Calculations on Mn6SnGeC2 [P4/mmm] with DFT-PBE yield a conventional cell volume of 113.9 Å³ and a number of atoms in the cell of 10.